First-principles data

Calculations on the nickel zinc silicide Ni3ZnSi2 (space group No. 1) with r²SCAN yield a unit-cell volume of 270.7 Å³ and a number of formula units Z of 4.
With vdW-DF3-opt2, we obtain for Ba2CaH6 (space group Fm-3m) a cell volume V of 597.4 Å³ and a number of atoms in the cell of 36.
With r²SCAN, we obtain for In3ClBr2 (space group No. 187) a unit cell volume of 207.1 Å³ and a number of atoms in the cell of 6.
With r²SCAN, we obtain for intermetallic LaMg8 (space group No. 139) a unit-cell volume (Z = 2) of 447.3 Å³.
With mBEEF, we obtain for KInSe2 (space group R-3m) a unit-cell volume (hexagonal axes) of 333.1 Å³ and a number of atoms in the cell of 12.
With r²SCAN, we obtain for Co4CuAl3 (space group R-3m) a unit cell volume (hexagonal axes, Z = 3) of 267.2 Å³.
Calculations on Si3F10 (space group No. 6) with HSE yield a volume of the unit cell of 1286 Å³ and a number of atoms in the cell of 65.
Calculations on intermetallic Fe2Mn (space group No. 139) with GGA-PBEsol (remark: doubtful) yield a unit-cell volume of 62.35 Å³ and a number of atoms in the cell of 6.
Calculations on intermetallic NbAlRu (space group No. 51) with SCAN+rVV10 yield a unit-cell volume of 366.9 Å³ and a number of formula units Z of 8.
Calculations on intermetallic ZrPdCuIn (space group No. 215) with r²SCAN yield a unit cell volume of 273.7 Å³, a number of formula units Z of 4 and a volume per atom of 17.10 Å³.
With r²SCAN, we obtain for the uranium zinc germanide UZnGe2 (space group No. 123) a unit cell volume (Z = 1) of 76.04 Å³ and a volume per atom of 19.01 Å³.
With r²SCAN, we obtain for K2PdCl4F2 (space group I4/mmm) a unit cell volume of 414.7 Å³ and a number of formula units Z of 2.
With optB86b-vdW, we obtain for Zr4CN (space group No. 65) a unit cell volume of 197.3 Å³ and a number of formula units Z of 2.
With DFT-LDA, we obtain for Hg4Mg2SeTe5 (space group No. 8) a unit-cell volume (Z = 2) of 786.4 Å³.
Calculations on Zr4BN2 (space group No. 63) with r²SCAN yield a volume of the conventional unit cell (28 atoms) of 399.3 Å³ and a volume per atom of 14.26 Å³.
Calculations on ordered GaP0.6As0.4 (space group No. 160) with GGA-PBE yield a volume of the unit cell (hexagonal axes) of 672.9 Å³ and a number of atoms in the cell of 30.
With GGA-PBE, we obtain for intermetallic Sc2TaPt5 (space group No. 123) a unit cell volume (8 atoms) of 132.7 Å³ and a volume per atom of 16.59 Å³.
Calculations on Ag2InAlO4 (space group P-3m1) with HSE yield a volume of the conventional unit cell of 103.0 Å³, a number of formula units Z of 1 and a volume per atom of 12.87 Å³.
Calculations on the magnesium beryllium zinc sulfide MgBeZn2S4 (space group No. 121) with N12-SX yield a unit cell volume of 301.1 Å³ and a number of formula units Z of 2.
Calculations on the barium nickel silicide BaNi2Si (space group No. 194) with MACE-MPA-0 (machine-learned potential) yield a unit-cell volume of 161.0 Å³, a number of formula units Z of 2 and a volume per atom of 20.13 Å³.
With PET-MAD-S 1.6 (machine-learned potential), we obtain for calcite-type AlBO3 a cell volume V (hexagonal axes, 30 atoms) of 237.9 Å³.
With r²SCAN, we obtain for intermetallic Co3Sn2 (space group No. 166) a volume of the conventional unit cell (hexagonal axes, 30 atoms) of 472.8 Å³.
Calculations on the magnesium copper oxide MgCu2O4 (space group No. 160) with GGA-PBE yield a unit cell volume (hexagonal axes) of 442.2 Å³ and a number of atoms in the cell of 42.
With SevenNet-l3i5 (machine-learned potential), we obtain for the tungsten molybdenum cobalt boride WMoCoB2 (space group No. 65) a conventional cell volume (20 atoms) of 209.4 Å³ and a volume per atom of 10.47 Å³.